Computed values

With r2SCAN meta-GGA, we obtain for NaAg₂Cl₃ [I4/mmm] a unit cell volume of 257.9 Å³ and a number of atoms in the cell of 12.